DFT results

When CsBi3Se5 (space group Pnma) is calculated with rev-vdW-DF2, the volume of the conventional unit cell is 1174 Å³ and the number of formula units Z is 4. When MgLuAlO4 (space group Imma) is calculated with MACE-MPA-0 (machine-learned potential), the conventional cell volume is 326.0 Å³ and the number of atoms in the cell is 28. We ran DFT-PBEsol on Ge3N4 (space group I-43d) and found that its conventional cell volume (Z = 4) is 316.2 Å³. When Zn2HgTe3 (space group I212121) is calculated with hybrid DFT (HSE06), the unit-cell volume (Z = 4) is 667.5 Å³ and the volume per atom is 27.81 Å³. We ran MACE-MPA-0+D3(BJ) (machine-learned potential) on Ba2ZrTiO6 (space group P4/mmm) and found that its cell volume V is 139.8 Å³ and its number of atoms in the cell is 10. When AgAl2 (space group Cmcm) is calculated with DFT (r2SCAN), the unit cell volume is 199.8 Å³ and the number of atoms in the cell is 12. When AlMoSiN (space group P63mc) is calculated with DFT (r2SCAN), the unit cell volume is 95.70 Å³, the number of formula units Z is 2 and the volume per atom is 11.96 Å³. We ran r²SCANh on YCoHfN3 (space group C2/m) and found that its conventional cell volume (24 atoms) is 275.5 Å³. When Ti2CrSi6 (space group C222) is calculated with BEEF-vdW, the unit cell volume (18 atoms) is 239.3 Å³. We ran MACE-MPA-0 (machine-learned potential) on Bi3O4Cl (space group P4/mmm) and found that its volume of the conventional unit cell (8 atoms) is 145.5 Å³. We ran PET-OMat-S (machine-learned potential) on CaNi3Ag2 (space group Cmmm) and found that its cell volume V (12 atoms) is 196.4 Å³. When AuAsS (space group Pca21) is calculated with r²SCAN+D4, the unit cell volume (12 atoms) is 265.2 Å³ and the volume per atom is 22.10 Å³.